DFT results

La3(TeO6)(BO3) [P6_3] by r²SCAN => phonon contribution to the entropy (T = 50 K) 21 J/(mol K), phonon contribution to the entropy (T = 100 K) 78 J/(mol K), phonon contribution to the entropy (T = 200 K) 192 J/(mol K), phonon contribution to the entropy (T = 298 K) 286 J/(mol K), phonon contribution to the entropy (T = 600 K) 489 J/(mol K), phonon contribution to the entropy (T = 1000 K) 657 J/(mol K)